Simulation summary

When Ba3C4N2 (space group P2_1/c) is calculated with DFT (r2SCAN), the magnetic moment is 0.00 μB per formula unit.

We ran r2SCAN+U+rVV10 on KCdCrCl6 (space group P-31c) and found that its net moment is 0.00 μB/formula unit.

We ran DFT (r2SCAN) on Nb3C2N (space group P63/mcm) and found that its magnetic moment is 0.00 μB per formula unit.

We ran DFT (r2SCAN) on Fe2Co3Si (space group P-3m1) and found that its net magnetic moment is 10.89 μB per formula unit.

We ran r2SCAN+rVV10 on BaO2·2H2O (space group Cmm2) and found that its total spin moment per formula unit is 0.00 μB.

We ran r2SCAN+rVV10 on Bi2SiS5 (space group P2_12_12_1) and found that its total magnetic moment per formula unit is 0.00 μB.

We ran DFT (r2SCAN) on TiNbN2 (space group R-3m) and found that its total magnetic moment per formula unit is 0.00 μB.

We ran AM05 on Rh5Fe (space group P4/mmm) and found that its net magnetic moment is 0.00 μB per formula unit.

When Pb2CoPoO6 (space group P-1) is calculated with r2SCAN+U, the net magnetic moment is 0.00 μB/formula unit.

When Li2RaSi2 (space group I4/mmm) is calculated with DFT (r2SCAN), the net magnetic moment is 0.00 μB/formula unit.

When Fe7PdSe16 (space group R-3) is calculated with DFT (r2SCAN), the total magnetic moment per formula unit is 1.80 μB.

When CaTa2C3 (space group P-3m1) is calculated with DFT (r2SCAN), the net moment m per formula unit is 0.00 μB.

When TlLuTa2O8 (space group P2) is calculated with DFT (r2SCAN), the magnetic moment per formula unit is 0.00 μB.

We ran DFT-PBEsol on Mn3Sn (space group Pm-3n) (remark: not the ground state) and found that its total spin moment is 4.48 μB per formula unit.

We ran DFT (r2SCAN) on LaLuAl2O6 (space group Pmn21) and found that its magnetic moment per formula unit is 0.00 μB.

When NiO2 (nickel dioxide) (space group Pnma) is calculated with r2SCAN+U, the total spin moment per formula unit is 0.00 μB.